First-principles data

Q: What does DFT-PBEsol give for monoclinic Y3Se2S2 (C2/m)?
A: The unit cell volume is 362.9 Å³ and the number of formula units Z is 2.

Task: estimate the DFT-r2SCAN result for hexagonal AuInSn (P63mc).
Answer: cell volume V (Z = 2) 146.2 Å³

Task: estimate the DFT-r2SCAN result for orthorhombic MoSnSb (Fddd).
Answer: conventional cell volume 1016 Å³, number of formula units Z 16 and volume per atom 21.16 Å³

Q: What does r2SCANh give for tetragonal Zr3SiO8 (I-42m)?
A: The unit cell volume is 256.1 Å³ and the number of formula units Z is 2.

Task: estimate the DFT-PBEsol result for rhombohedral Zr2V2C3 (R3m).
Answer: volume of the conventional unit cell (hexagonal axes, 21 atoms) 251.2 Å³ and volume per atom 11.96 Å³

Task: estimate the PBE+D4 result for cubic Rb (Im-3m).
Answer: cell volume 173.3 Å³ and number of atoms in the cell 2

Q: What does r2SCAN+U give for Ca3MoO5 (P1)?
A: The volume of the unit cell is 126.2 Å³, the number of formula units Z is 1 and the volume per atom is 14.02 Å³.

Q: What does r2SCANh give for triclinic In8Ga24P31N (P1)?
A: The unit cell volume (Z = 1) is 1350 Å³.

Task: estimate the DFT-PBEsol result for TiCoCuAl (P4mm).
Answer: cell volume (Z = 1) 50.59 Å³

Q: What does DFT (LDA) give for trigonal ScGaAl2N4 (P3m1)?
A: The volume of the conventional unit cell is 90.85 Å³ and the number of formula units Z is 1.

Task: estimate the PET-MAD-S 1.6 (machine-learned potential) result for monoclinic Sn2Te5 (C2/m).
Answer: unit cell volume (14 atoms) 511.3 Å³

Task: estimate the DFT-r2SCAN result for tetragonal Ti2TaNbC4 (P4mm).
Answer: cell volume V 85.70 Å³ and number of atoms in the cell 8

Q: What does r2SCAN+rVV10 give for monoclinic Zn2TiTe4 (Pm)?
A: The conventional cell volume (70 atoms) is 1985 Å³.

Task: estimate the DFT-PBEsol result for antifluorite Na2Se.
Answer: cell volume (Z = 4) 311.5 Å³

Q: What does DFT-HSE06 give for Rb4Al3InGa2 (Imm2)?
A: The volume of the unit cell (20 atoms) is 648.6 Å³.

Task: estimate the r2SCAN+rVV10 result for monoclinic Cs3LaEr2Se6 (C2/m).
Answer: conventional cell volume 784.6 Å³ and number of atoms in the cell 24